trigonal In3Mn2Li3O8 [No. 156] by r2SCAN+U -> unit cell volume 183.4 Å³, number of atoms in the cell 16, volume per atom 11.46 Å³
cubic PtFeGe [No. 216] by r2SCAN -> unit cell volume 203.5 Å³, number of formula units Z 4
triclinic C4H6N2O4 [No. 2] by r2SCAN+D3(BJ) -> unit cell volume (32 atoms) 278.4 Å³
FeSn4 [I4/mmm] by optPBE-vdW -> unit cell volume (Z = 2) 240.2 Å³
tetragonal VPrO2S [No. 123] by PET-OMat-S (machine-learned potential) -> unit cell volume (Z = 1) 76.54 Å³
NiCo2Ga3 [P4/mmm] by PBEsol -> unit cell volume (Z = 1) 69.62 Å³
trigonal YKS2 [No. 164] by r2SCAN -> unit cell volume (Z = 1) 105.0 Å³
rhombohedral Ga3In2N4Sb [No. 160] by r2SCAN -> unit cell volume (hexagonal axes) 497.7 Å³, number of formula units Z 3